formula; space group; system; method; average displacement of first-nearest-neighbor atoms away from the defect site [angstrom]; displacement d_max of the most displaced host atom [angstrom]
GaIn6P4As3; Cm; neutral Va_{As} (site 1 of 3), 28 atoms per supercell; r2SCAN meta-GGA; -0.185; 0.499
Al5P2Sb3; Imm2; neutral Sb_{Al} (next to 4 Sb), 30 atoms per supercell; r2SCAN meta-GGA; 0.230; 0.365
Ti5Ni4P4; P-1; neutral Ti vacancy (11-fold site), 26-atom cell; r2SCAN meta-GGA; -0.011; 0.054
Mg2Sc2Au2AgZn; P-4m2; neutral Au-on-Zn antisite, 32-atom cell; r2SCAN meta-GGA; -0.009; 0.053
Sr3AsClBr2; P4/mmm; neutral Cl-on-Br antisite, 28-atom cell; r2SCAN meta-GGA; -0.063; 0.065
Y3In3Ga2N8; Pm; neutral In vacancy (site 3 of 3), 32-atom cell; r2SCAN meta-GGA; 0.239; 0.277
PtSnS; Pca21; neutral Pt vacancy, 24-atom cell; r2SCAN meta-GGA; 0.012; 0.111
AlNiSc; P31m; neutral Va_{Sc}, 27 atoms per supercell; r2SCAN meta-GGA; -0.090; 0.596
Co6Fe5Mn; Immm; neutral Va_{Fe} (site 2 of 3), 24 atoms per supercell; r2SCAN meta-GGA; -0.022; 0.029
Pt12CrTi3; P4/mmm; neutral Va_{Pt} (site 3 of 5), 32 atoms per supercell; r2SCAN meta-GGA; -0.039; 0.068
Ga5AlSn; P4/mmm; neutral Ga-on-Sn antisite, 28-atom cell; r2SCAN meta-GGA; -0.092; 0.096
Ni9MoTi2; P4/mmm; neutral Va_{Ni} (site 1 of 4), 48 atoms per supercell; r2SCAN meta-GGA; -0.037; 0.165
SnIn3; P4/mmm; neutral Va_{In} (site 1 of 2), 32 atoms per supercell; r2SCAN meta-GGA; -0.092; 0.127
AgPdF4; P2_1/c; neutral Pd_{Ag}, 24 atoms per supercell; r2SCAN meta-GGA; -0.108; 0.493
SnAgCsCl6; P312; neutral Va_{Cl}, 27 atoms per supercell; HSE06 hybrid DFT; 0.483; 1.187
AlGaIn6P8; R3m; neutral Va_{In} (site 5 of 6), 48 atoms per supercell; r2SCAN meta-GGA; -0.269; 0.283
Cd5Se3Te2; I-4m2; neutral Va_{Cd} (site 2 of 3), 30 atoms per supercell; DFT (PBEsol); -0.162; 0.207
Ni2Zn3Sn2; P63/mmc; neutral Zn vacancy (9-fold site), 42-atom cell; r2SCAN meta-GGA; -0.072; 0.075
Sr4SbP2; I-42d; neutral P_{Sb}, 28 atoms per supercell; r2SCAN meta-GGA; -0.125; 0.214
InSc4Y2N7; Imm2; neutral Va_{N} (site 1 of 7), 28 atoms per supercell; r2SCAN meta-GGA; 0.051; 0.091
InMg4Sr2Ge3; P-4m2; neutral Va_{Ge} (4-fold site), 30 atoms per supercell; r2SCAN meta-GGA; -0.038; 0.102